Simulation summary

r2SCAN+rVV10 predicts that Si0.86Ge0.14O2 glass (remark: a learned potential made the glass; this method failed its lab check; its conductivities tend to be low) has an AF thermal conductivity at 600 K of 1.02 W/m-K.
r²SCAN gives the (101) surface of D022 VAl3 (I4/mmm) (ending in Al over Al and V) a workfunction of 3.7 eV.
DFT-LDA predicts that Ca2Zn4S2TeSe3 (C2) has a computed lowest direct band-gap energy E_dir of 1.162 eV.
r²SCAN gives the Ti3Se4 (11-20) surface (P63/m, #176) (terminated by a half layer of Se over Ti) an isotropic part of the surface stress tensor (positive for tension) of 1.0 N/m.
r²SCAN gives CrW4Nb3 (P4/mmm, #123) an average QTAIM charge of Nb of 0.69 e, an average QTAIM charge of W of -0.58 e and an average QTAIM charge of Cr of 0.27 e.
r2SCAN+rVV10 gives W(111) [Im-3m] covered by YZn(111) [Pm-3m], coincidence cell 3 an interface separation energy of 3.76 J m-2, a shortest distance across the interface of 2.64 Å and a contact potential difference Φ(YZn) − Φ(W) of -0.596 eV.
r²SCAN gives the (11-22) surface of AlB2-type ScB2 (P6/mmm) a workfunction of 3.7 eV. As measured, ScB2 (P6/mmm) has a work function of 2.9 eV (Richardson constant 4.6 A/cm2K2).
r2SCAN+U gives NiRhF4 (P-1) (remark: without LO-TO splitting) a highest phonon wavenumber at q = 0 (without LO–TO splitting) of 601 cm⁻¹.
r²SCAN predicts that Li2SiO3 (Cmc21, #36) has a single-crystal elastic constant C44 of 76.1 GPa, a single-crystal elastic constant C55 of 57.5 GPa and a single-crystal elastic constant C66 of 42.0 GPa.
r2SCAN+rVV10 gives NbKS2 (P63/mmc, #194) a G of 52 GPa and a Young's modulus (Y) of 127 GPa.
r2SCAN+rVV10 with HSE06 band edges gives the BN(100) [F-43m]/Ga2AsP(001) [P-4m2] [zincblende (100)] heterointerface a valence band offset of BN with respect to Ga2AsP of -0.875 eV and a conduction band offset of BN with respect to Ga2AsP of 3.16 eV.
r²SCAN gives perovskite LuLaO3 a first-order pressure coefficient of the electronic gap of -4.4 meV/GPa, a computed band gap volume deformation potential of 0.68 eV, a computed change in the smallest direct energy gap per unit volumetric strain of 0.68 eV and a bulk modulus under hydrostatic loading of 154 GPa.
HSE predicts that Pb3Mg5Cs2 (I4/mmm, #139) has a computed energy gap of 0.0 eV.
r²SCAN gives the SrSbF5 (100) surface (Pbcm, #57) (terminated by 2 F over Sb) a γ_surf of 0.3 J m-2.
r2SCAN with HSE06 band edges predicts that O vacancy in K2UO4 (I4/mmm) (site 4e at 0 0 0.15, in the growth that favours it most) (remark: further charges may be stable) has a defect formation energy E^f for a mid-gap Fermi level of 0.42 eV.
MACE-MPA-0 (machine-learned potential) predicts that FeTa5 (Cmmm, #65) has a shear modulus (VRH average) of 63.03 GPa, a Hill Young's modulus E_H of 172.7 GPa, a Hill-averaged Poisson ratio of 0.370, a longitudinal acoustic velocity (polycrystalline average) of 4.408 km/s, an isotropic aggregate V_S of 2.003 km/s and a Debye temperature from elastic constants of 261.9 K.
r²SCAN predicts that Pt2FeZr5 (Pbam, #55) has an electronic DOS at the Fermi energy of 0.96 per eV per atom.
r²SCAN gives ZrHfCa2N4 (P2/m, #10) (600 K) a lattice thermal conductivity along the a axis of 4.9 W/m-K, a phonon thermal conductivity along b of 5.4 W/m-K and a c-axis phonon thermal conductivity k_ph of 3.4 W/m-K.
r2SCAN+U shifted to the HSE06 gap gives monoclinic Li3Fe2P3O12 a refractive index along a* (λ = 589 nm) of 1.75, a refractive index at 589 nm for light polarized along b of 1.76 and a refractive index along the c axis at 589 nm of 1.77.
r2SCAN+rVV10 predicts that LuN(100) [Fm-3m] covered by Y3Al5O12(110) [Ia-3d] has a shortest distance across the interface of 1.86 Å.
r²SCAN predicts that ordered Mg0.5Zn0.5S (P3m1, #156) has a volume per atom of 21 Å3/atom.
GGA-PBEsol predicts that Ti4NbV3Si4 (I-42m) (remark: without LO-TO splitting) has a highest phonon wavenumber at q = 0 (without LO–TO splitting) of 412 cm⁻¹.
r²SCAN predicts that YLiOSe (R3m, #160) has a lowest optical-branch frequency at the BZ center (negative for an imaginary mode) of 121.4 cm⁻¹, an average ε_∞ of 4.893, a direction-averaged n(0) of 2.212 and an optical anisotropy Δn (n_e − n_o) of -0.153.
r²SCAN predicts that AlPtCe (Pnma, #62) has an ε_2^inter(3 eV) of 11 and an ε_2^inter(5 eV) of 8.9.